Simulation summary

We ran DFT (r2SCAN) on La2PdP2 (P63/mmc, No. 194) and found that its color coordinate L* is 68, its CIELAB a* is 1, its CIELAB b* (+ yellow, − blue) is 2 and its C* value in CIELAB color space is 3. When Ba4SrAl5Sn (P-6m2) is calculated with DFT (r2SCAN), the color coordinate L* is 76, the CIELAB a* is 0.00, the CIELAB b* (+ yellow, − blue) is 3 and the C* value in CIELAB color space is 3.